DFT results

MoMnP (molybdenum manganese phosphide) (Pnma)
functional: r2SCAN
E above hull: 9 meV atom⁻¹
cohesive energy Ec: 4.59 eV atom⁻¹
DOS at the Fermi level: 0.45 per eV per atom
unrenormalized Sommerfeld coefficient γ0: 3.15 mJ/(mol K²)
crystal density: 7.92 g/cm³